crystal & space group & method & interband ε2 (0.5 eV) & interband ε2 (0.75 eV) & interband ε2 (1 eV) & interband ε2 (1.25 eV) & interband ε2 (1.5 eV) & interband ε2 (2 eV) \\
\hline
tetragonal SrCo$_{2}$Al$_{9}$ & I4$_{1}$/amd, no. 141 & r2SCAN & 83 & 42 & 37 & 39 & 34 & 29 \\